First-principles data

orthorhombic MnFe3Co2Ni2 [C222]
functional: DFT (r2SCAN)
remark: doubtful: it relaxed to a cell whose proportions differ from the given one's by over 8%
volume of the unit cell (16 atoms): 186.0 Å³

rhombohedral CaZn3Se3Te [R3m]
functional: DFT (r2SCAN)
volume of the unit cell (hexagonal axes, Z = 3): 649.1 Å³
volume per atom: 27.05 Å³